First-principles data

orthorhombic MgSiN2 [Pna21] was studied in r2SCAN (remark: signs depend on the cell's orientation), where its Pockels coefficient r<sub>33</sub> equals 1.28 pm/V, its Pockels coefficient r<sub>13</sub> equals -0.51 pm/V, its Pockels coefficient r<sub>23</sub> equals -0.44 pm/V, its Pockels coefficient r<sub>51</sub> equals -0.36 pm/V and its Pockels coefficient r<sub>42</sub> equals -0.09 pm/V.
Within r2SCAN, the (001) orthorhombic Fe2 Ga1 Ni5 surface [No. 69] is found to have an E<sub>surf</sub> of 2.21 J m-2.
tetragonal Au1 Cu5 Ga2 [No. 139] was studied in r2SCAN+SOC, where its average volume per atom equals 13.0 Å³/atom.
Within r2SCAN, monoclinic Er2 Fe1 Si2 [No. 12] is found to have a DOS at E<sub>F</sub> of 0.36 per eV per atom.
orthorhombic Mg1 S3 Sc2 [No. 62] was studied in HSE06, where its theoretical bandgap energy equals 0.00 eV.
Within HSE06, antiperovskite La<sub>3</sub>AlC (remark: without LO-TO splitting) is found to have a highest Γ-point phonon frequency of 143 cm⁻¹.
tetragonal Co4 Ge3 In1 Y2 [No. 115] was studied in r2SCAN, where its DOS at E<sub>F</sub> equals 0.55 per eV per atom.
SrRh2B3 [I4/mmm] was studied in PBEsol, where its magnetization M equals 0.00 Bohr magnetons per atom.
orthorhombic Al1 B1 S3 [No. 36] was studied in r2SCAN+rVV10, where its stiffness matrix element C<sub>44</sub> equals 8.2 GPa, its stiffness matrix element C<sub>55</sub> equals 68.1 GPa and its stiffness matrix element C<sub>66</sub> equals 16.4 GPa.
Ca3B2N4 [Pnnm] (at 300 K) was studied in r2SCAN, where its κ<sub>L</sub>,a equals 1.5 W/m-K, its b-axis lattice thermal conductivity equals 1.6 W/m-K and its lattice thermal conductivity κ<sub>l</sub> in the c direction equals 1.7 W/m-K.
Po3Se4S2 [P1] was studied in rVV10, where its bulk modulus equals 33 GPa.
Within PET-MAD-S 1.6 (machine-learned potential), tetragonal Au1 Cu1 F6 K2 [No. 139] is found to have a formation energy of -2.09 eV atom⁻¹.
Within r2SCAN, tetragonal As1 Ge1 Hf2 [No. 123] is found to have a number of electrons in occupied 5d states per Hf atom of 3.0, an occupied Hf 5d band center relative to the Fermi level of -3.47 eV, a number of electrons in occupied 4s states per Ge atom of 1.3, an occupied Ge 4s band center relative to the Fermi level of -9.45 eV, a number of electrons in occupied 4p states per Ge atom of 3.1 and an occupied Ge 4p band center relative to the Fermi level of -3.14 eV.
cubic Al1 Cu1 Ni1 Pt1 [No. 216] was studied in r2SCAN, where its Ni 3d partial density of states at the Fermi level per eV per Ni atom equals 0.83, its Pt 5d partial density of states at the Fermi level per eV per Pt atom equals 0.33, its Cu 3d partial density of states at the Fermi level per eV per Cu atom equals 0.11 and its Al 3p partial density of states at the Fermi level per eV per Al atom equals 0.35.
Within r2SCAN+rVV10 shifted to the HSE06 gap, RhClF8 [P-1] is found to have a theoretical absorption onset relative to the band gap of 0.03 eV, a lowest photon energy with direct absorption coefficient α<sub>dir</sub> ≥ 10 μm⁻¹ of 3.56 eV, a direct contribution to the absorption coefficient at 589 nm of 1.0 per μm and a theoretical maximum power conversion efficiency of a 0.5 μm thick solar cell from direct absorption of 9.0 %.
99Ru Mössbauer spectroscopy of monoclinic Ru2 Sc3 Si4 [No. 12] was studied in r2SCAN, where its Ru Mössbauer isomer shift with respect to ruthenium metal equals -0.21 mm/s, its Ru Mössbauer quadrupole coupling constant e²qQ equals 0.39 mm/s, its electric field gradient V<sub>zz</sub> at Ru equals 5.07 ×10²¹ V/m² and its asymmetry parameter η of the Ru EFG tensor equals 0.32.
Within PBEsol, Re substituting for Si in Ti5Si3 [P63/mcm] (1 in 12) is found to have a substitution energy E<sub>sub</sub> of 2.58 eV.
tetragonal O9 Sn1 Sr2 Zr3 [No. 123] was studied in MACE-MPA-0 (machine-learned potential), where its average volume per atom equals 14.7 Å³/atom.
the (11-20) rhombohedral Ba1 F6 Ge1 surface [No. 148] (F-terminated, with F and F beneath) was studied in r2SCAN, where its vertical relaxation of surface fluorine (negative towards the centre of the slab) equals -0.02 Å.
melt-quenched amorphous Te<sub>0.58</sub>Se<sub>0.22</sub>Ge<sub>0.2</sub> was studied in r2SCAN+rVV10 (remark: a learned potential made the glass; this method failed its lab check; its conductivities tend to be low), where its κ<sub>AF</sub> at 100 K equals 0.116 W/m-K, its κ<sub>AF</sub> at 150 K equals 0.120 W/m-K, its κ<sub>AF</sub> at 200 K equals 0.122 W/m-K, its κ<sub>AF</sub> at 250 K equals 0.123 W/m-K, its κ<sub>AF</sub> at 400 K equals 0.123 W/m-K and its κ<sub>AF</sub> at 500 K equals 0.124 W/m-K.
the (011) orthorhombic Ga1 O4 P1 surface [No. 20] (terminated by 2 O, with O beneath) was studied in r2SCAN, where its E<sub>surf</sub> equals 0.92 J m-2.
Within r2SCAN+rVV10, monoclinic Mo1 Pt1 Se6 Sn1 [No. 8] is found to have a crystal density of 6.967 g/cm3, a mean NN distance of 2.508 Å, a length of lattice vector a of 13.22 Å, a b lattice parameter of 3.647 Å, a unit-cell parameter c of 8.884 Å and a ∠(a, c) of the conventional cell of 100.5 °.
CaMnAl4 [Pmma] was studied in r2SCAN, where its Ca 3d partial density of states at the Fermi level per eV per Ca atom equals 0.27, its Mn 3d partial density of states at the Fermi level per eV per Mn atom equals 0.85 and its Al 3p partial density of states at the Fermi level per eV per Al atom equals 0.24.
Within r2SCAN+rVV10, hexagonal Br2 F1 Gd1 [No. 194] is found to have an electric field gradient V<sub>zz</sub> at Gd of 15.6 ×10²¹ V/m², an asymmetry parameter η of the Gd EFG tensor of 0.00, a Gd quadrupolar coupling magnitude of 480 MHz, a highest nuclear quadrupole resonance frequency of gadolinium of 240 MHz, an electric field gradient V<sub>zz</sub> at Br of 1.76 ×10²¹ V/m² and an asymmetry parameter η of the Br EFG tensor of 0.00.
tetragonal Hf1 Se4 Sr2 [No. 139] was studied in MVS, where its orientationally averaged effective hole mass (harmonic average) equals 0.689 m_0.
Within r2SCAN, Ge on (110) Si with Pb substitution for either Ge or Si at the interface (1.59·10¹⁴ at./cm²) is found to have a relative energy (Ge site in the 2nd Ge atomic layer vs. main interface site) of 0.00 eV and an energy difference ΔE for Ge-site substitution in bulk-like Ge, measured from the main interface site of 0.01 eV.
Within r2SCAN with spin–orbit coupling, orthorhombic Ge1 Se2 [No. 43] (remark: The holes are so heavy that they may hop rather than move in bands, which the calculation assumes) is found to have an undoped thermopower S at 900 K with relaxation time inversely proportional to the DOS of -1043 uV/K.
Within PBEsol, orthorhombic Al3 N1 P2 [No. 21] is found to have a minimum optical phonon frequency ω<sub>min</sub> at the Γ point (imaginary modes negative) of 131.2 cm⁻¹.
monoclinic Ge1 Pt2 Sc2 Si3 [No. 8] was studied in r2SCAN, where its CIE L* equals 78, its CIELAB red-green coordinate a* equals 0.00, its b* equals 0.00 and its CIELAB chroma C* equals 0.00.
Within r2SCAN, the (100) tetragonal Lu1 Si1 Ti1 surface [No. 129] (Lu1 Si1 Ti1-terminated, with Lu1 Si1 Ti1 beneath) is found to have a work function φ of 3.66 eV.
PrScGe [I4/mmm] was studied in r2SCAN, where its electric field gradient V<sub>zz</sub> at Sc equals 1.29 ×10²¹ V/m², its asymmetry parameter η of the Sc EFG tensor equals 0.74, its Sc quadrupolar coupling magnitude equals 6.88 MHz, its highest nuclear quadrupole resonance frequency of scandium equals 1.39 MHz, its electric field gradient V<sub>zz</sub> at Ge equals -0.72 ×10²¹ V/m² and its asymmetry parameter η of the Ge EFG tensor equals 0.00.
Interstitial boron diffusion in orthorhombic B1 Fe1 [No. 63] (path: the easiest) was studied in r2SCAN on a learned potential's paths, where its diffusion barrier equals 1.28 eV.